First-principles data

[r2SCAN+rVV10] Rb3Ac2PaTe6 [C2/m]: cell volume = 994.1 Å³, number of atoms in the cell = 24, volume per atom = 41.42 Å³
[r2SCAN] V6Ru5Ir [P2/m]: cell volume = 161.8 Å³, number of formula units Z = 1, volume per atom = 13.48 Å³
[MS-PBEl] Rh2Al2Sn [P-3m1]: unit cell volume = 83.87 Å³, number of formula units Z = 1, volume per atom = 16.77 Å³
[PET-OMAD-S (machine-learned potential)] BaSrPbGe [C2]: volume of the conventional unit cell (8 atoms) = 272.9 Å³
[Stillinger-Weber (force field)] zinc-blende ZnSe [F-43m]: volume of the unit cell (8 atoms) = 182.2 Å³, volume per atom = 22.77 Å³
[MACE-MPA-0 (machine-learned potential)] Pd8AgGe2 [C2/m]: volume of the unit cell = 345.4 Å³, number of formula units Z = 2
[r2SCAN] Zn7Ga14Ge10N32 [Pm]: cell volume (Z = 1) = 723.9 Å³, volume per atom = 11.49 Å³
[PBEsol] ordered Ta0.5Nb0.5Mo [Cmm2]: volume of the conventional unit cell = 130.9 Å³, number of atoms in the cell = 8
[r2SCAN] Ba3LaBC25F5 [P1]: unit cell volume (Z = 1) = 411.9 Å³
[PBEsol] Cs2MoI6 [P-3m1]: unit-cell volume (9 atoms) = 358.1 Å³
[r2SCAN+D3(BJ)] Zr3O2Se3Te [Cm]: unit cell volume (Z = 2) = 437.7 Å³
[r2SCAN] TiCu4ZnAl2 [I4_1/amd]: cell volume = 420.5 Å³, number of atoms in the cell = 32
[MACE-MPA-0 (machine-learned potential)] Mg6CdZnO8 [P4/mmm]: volume of the conventional unit cell = 165.8 Å³, number of formula units Z = 1
[r2SCAN] Ca4GdBi3 [P-6c2]: cell volume V (Z = 2) = 513.0 Å³
[HSE06+D3] PtSe2O8 [C2/m]: cell volume V = 330.1 Å³, number of formula units Z = 2
[GFN1-xTB (tight binding)] Sn3Si5 [R3m]: unit cell volume (hexagonal axes, 24 atoms) = 617.2 Å³
[PBE0] Cs2AsF5 [I4mm]: unit-cell volume (16 atoms) = 378.9 Å³
[r2SCAN] TaCo2B2 [I4/mmm]: cell volume = 94.72 Å³, number of formula units Z = 2
[PBEsol] W2Ru5 [R-3m]: volume of the conventional unit cell (hexagonal axes, Z = 3) = 296.1 Å³, volume per atom = 14.10 Å³
[r2SCAN] Co4Ni3Cu [P-6m2]: conventional cell volume = 86.00 Å³, number of atoms in the cell = 8
[PET-OMat-S (machine-learned potential)] Hf3Co4Ni2Si6 [Fmmm]: unit-cell volume (Z = 4) = 804.7 Å³
[SevenNet-l3i5 (machine-learned potential)] Al4NAs3 [Amm2]: volume of the unit cell = 312.5 Å³, number of atoms in the cell = 16
[PET-OMat-S (machine-learned potential)] Li6S2Se [I4/mmm]: volume of the conventional unit cell = 292.7 Å³, number of formula units Z = 2, volume per atom = 16.26 Å³
[MS-B86bl] SrAuCuGe2 [I-4m2]: volume of the unit cell (Z = 2) = 200.6 Å³
[MACE-MPA-0 (machine-learned potential)] Ni3Fe [I4/mmm]: unit cell volume (8 atoms) = 89.41 Å³
[PBEsol] Co6ZrSnGe5 [P-6m2]: unit cell volume (Z = 1) = 172.5 Å³
[r2SCAN+U] TiV(PO4)2 [R3]: unit cell volume (hexagonal axes, 108 atoms) = 1323 Å³
[EAM (force field)] MgPt6Ag [Fm-3m]: volume of the unit cell = 490.3 Å³, number of atoms in the cell = 32, volume per atom = 15.32 Å³
[LDA] BaSrZr2O6 [P4/mmm]: cell volume V = 141.0 Å³, number of atoms in the cell = 10
[PBEsol] Cs2KRhH6 [Fm-3m]: volume of the conventional unit cell = 668.2 Å³, number of formula units Z = 4, volume per atom = 16.71 Å³
[LDA] Al2S3 [Cmc2_1]: unit cell volume = 375.1 Å³, number of formula units Z = 4
[r2SCAN] TaIrCu4 [F-43m]: conventional cell volume = 301.2 Å³, number of formula units Z = 4